Calculated properties

Crystal, Symmetry, Method, Result
InGa2Te2Se, Cm, r²SCAN+rVV10+SOC, unit cell volume 734.3 Å³; number of formula units Z 4
Ra2BaSr3Se6, Cm, r2SCAN, conventional cell volume 834.9 Å³; number of atoms in the cell 24; volume per atom 34.79 Å³
HfIr2NiSi4, Pm, PBE, cell volume V 118.2 Å³; number of formula units Z 1
HfZrTiN3, P3m1, PBEsol, volume of the conventional unit cell 65.07 Å³; number of atoms in the cell 6
CuCrO2, R-3m, r²SCAN+U+rVV10, unit cell volume (hexagonal axes) 129.8 Å³; number of formula units Z 3; volume per atom 10.82 Å³
Mg2Si, Fm-3m, HSEsol, unit cell volume (Z = 4) 251.3 Å³; volume per atom 20.94 Å³
Sc2ZrNiCu2Al3, Amm2, HSE06, volume of the conventional unit cell 294.3 Å³; number of atoms in the cell 18; volume per atom 16.35 Å³
Na2CeHfTe4, P2/m, r²SCAN+rVV10, cell volume 242.6 Å³; number of atoms in the cell 8
RbTcF6, R-3m, PBEsol, unit-cell volume (hexagonal axes) 390.9 Å³; number of formula units Z 3
InBN2, C2/m, rev-vdW-DF2, volume of the unit cell 178.9 Å³; number of atoms in the cell 16
WHf2TiO8, C222, MACE-MPA-0 (machine-learned potential), conventional cell volume 325.1 Å³; number of formula units Z 2
HfSiO4, Cmmm, PET-MAD-S 1.6 (machine-learned potential), unit-cell volume 121.2 Å³; number of atoms in the cell 12
SrAuSnF7, Pmmm, r2SCAN, cell volume V 201.7 Å³; number of atoms in the cell 10; volume per atom 20.17 Å³
Ca2Fe2TaN5, R-3m, r2SCAN, "volume of the unit cell (hexagonal axes, Z = 3) 333.3 Å³"
Al4C2Sn, R3m, PBE, cell volume (hexagonal axes) 331.3 Å³; number of formula units Z 3
TaGa, Cmcm, PBEsol, unit-cell volume (8 atoms) 127.7 Å³
Ag3NpI2Br6, C2/m, r²SCAN+rVV10, unit cell volume 733.0 Å³; number of atoms in the cell 24
Li6PdSn, Fm-3m, r2SCAN, volume of the conventional unit cell (32 atoms) 529.3 Å³
Ca2Ga, C2/m, optB86b-vdW, cell volume 380.0 Å³; number of formula units Z 4
La2Ni3Pd3Au, Cm, r2SCAN, conventional cell volume 312.5 Å³; number of formula units Z 2; volume per atom 17.36 Å³
Ca3Pt2, R-3, r²SCAN+rVV10, "conventional cell volume (hexagonal axes, 45 atoms) 1106 Å³"
BaMgSnSe4, I-4, r²SCAN+rVV10, conventional cell volume (Z = 2) 433.0 Å³
Gd2O2Te, I4/mmm, SevenNet-l3i5+D3(BJ) (machine-learned potential), unit cell volume 193.4 Å³; number of atoms in the cell 10
ScAgZnAl, F-43m, r²SCAN+SOC, volume of the unit cell 270.2 Å³; number of formula units Z 4
PtZnIn, F-43m, PET-OMAD-S (machine-learned potential), unit cell volume (12 atoms) 233.0 Å³; volume per atom 19.42 Å³
Cd2Zn3TeSSe3, Pm, r2SCAN, unit-cell volume 510.5 Å³; number of formula units Z 2
ZrCu4Al8, I4/mmm, PBEsol, unit-cell volume (Z = 2) 374.8 Å³
Ag2IrO2(AsO4), C2/m, r2SCAN, unit cell volume 533.6 Å³; number of atoms in the cell 40
zircon-type ErPO4, -, revPBE+D3, volume of the unit cell (24 atoms) 282.5 Å³
Eu2Mn2CoSi5, Ibam, PBE+U, unit cell volume 662.8 Å³; number of formula units Z 4
GaAl2As2Sb, I-4m2, PET-MAD-S 1.6 (machine-learned potential), cell volume (12 atoms) 300.1 Å³; volume per atom 25.01 Å³
AgSbO3, P4/mbm, PBEsol, unit cell volume (10 atoms) 119.9 Å³; volume per atom 11.99 Å³